brannerite-type ZnV2O6 (C2/m), Zn migration by the vacancy mechanism, charge: 2, path: the easiest by r²SCAN on a learned potential's paths → migration barrier 0.70 eV
TiCrIr6 (No. 123) by LDA → lowest optical phonon at the zone centre (negative if imaginary) 106.9 cm⁻¹